Computed values

| compound | space group | system | method | result |
|---|---|---|---|---|
| Sr2NiSbN | P4/mmm | - | DFT-r2SCAN | mean Bader basin volume (Sr) 19.1 Å³; mean Bader basin volume (Ni) 19.0 Å³; mean Bader basin volume (Sb) 41.6 Å³; mean Bader basin volume (N) 15.8 Å³ |
| tetradymite-type Sb2Te2Se | - | evaluated at temperature T = 300 K | r2SCAN+rVV10 | lattice thermal conductivity 1.9 W/(m K); isotopically pure lattice thermal conductivity 1.9 W/(m K); lattice thermal conductivity in 100 nm grains 1.4 W/(m K); lattice thermal diffusivity 1.4 mm²/s; isochoric heat capacity 1.31 MJ/(m³ K); heat capacity weighted anharmonic linewidth percent of frequency 3.5 |
| In5C3N | P63mc | -0.75% biaxial strain in the (10-10) plane | DFT-r2SCAN | energy relative to the unstrained cell 1.123 meV/atom; mean in-plane stress, positive in tension -1.388 GPa |
| Y-Hf compound YHf | P-6m2 | - | DFT-r2SCAN | absorption of a small sphere in water (400 to 700 nm) 14 μm²/μm³; absorption of a small sphere in water (700 to 1350 nm) 5.5 μm²/μm³ |
| titanium tantalum gallium carbide (TiTaGaC) | P-6m2 | - | DFT-r2SCAN | plasma frequency 3.29 eV; rms Fermi velocity 4.51 ×10⁵ m/s; resistivity times mean free path 22.2 ×10⁻¹⁶ Ω m²; lowest plasma frequency 2.65 eV; highest plasma frequency 3.56 eV; resistivity times mean free path along best axis 20.6 ×10⁻¹⁶ Ω m² |
| potassium magnesium scandium telluride (KMgScTe3) | P21/m | - | r2SCAN+rVV10 | nearest neighbours (Mg–Te) 2.70 Å; nearest neighbours (Sc–Te) 2.86 Å; nearest neighbours (K–Te) 3.48 Å |
| cesium uranium oxide (Cs2UO4) | Cmmm | neutral O vacancy (VO) (4-fold site), supercell of 28 atoms | DFT-r2SCAN | net spin moment of the cell 2 μB; largest spin moment on one atom 0.623 μB |
| Sr2PdO3 | Immm | - | DFT-HSE06 | calculated least direct gap 2.29 eV; calculated band gap with spin-orbit coupling 2.03 eV |
| Ti-Ta-Mn compound Ti4Ta7Mn | P4/mmm | - | r2SCAN+DMFT at 600 K with a fixed double counting, paramagnetic | paramagnet's gap by DMFT 0.0 eV; mass enhancement by DMFT 1.14; electronic heat capacity coefficient γ by DMFT, per formula unit 52.3 mJ/(mol K²); instantaneous local moment by DMFT 1.99 μB; lasting local moment by DMFT 0.49 μB |
| strontium vanadium oxide (Sr4V4O11) | Pm | - | r2SCAN+U | other spins edge below the valence band top 1.91 eV; other spins edge above the conduction band bottom 0.58 eV |
| Cmcm NbB(111) on R3m InSe(0001) | - | - | r2SCAN+rVV10 | shortest distance across 2.07 Å; interface dipole -0.914 eV |
| calcium rhodium fluoride (CaRhF6) | P312 | - | DFT-r2SCAN | highest phonon frequency 661 cm-1; highest longitudinal phonon frequency at gamma 660 cm-1; mean phonon frequency 276 cm-1; Debye temperature of the mean phonon frequency 529 K; widest phonon gap 92 cm-1; zero point energy 51.3 meV/atom |